Calculated properties

AgRhSi2 (P2_1/m) was studied in HSEsol, where its calculated band gap equals 0.0 eV.
La4Ti5Si4O22 (C2/m) was studied in r²SCAN+U, where its effective density of valence states at 300 K equals 7e+19 per cm³, its distance to the next valence band of its spin equals 0.22 eV and its distance to the valence top of the other spin equals 0.25 eV.
Y5Se4S (I4/mmm) was studied in DFT (r2SCAN), where its plasma frequency equals 5.07 eV, its rms Fermi velocity equals 6.91 ×10⁵ m/s, its resistivity times mean free path equals 14.2 ×10⁻¹⁶ Ω m², its lowest plasma frequency equals 3.35 eV, its highest plasma frequency equals 5.74 eV and its resistivity times mean free path along best axis equals 11.4 ×10⁻¹⁶ Ω m².
Ba8PdGa2 (C2/m) was studied in DFT (r2SCAN), where its volume equals 43 Å³/atom.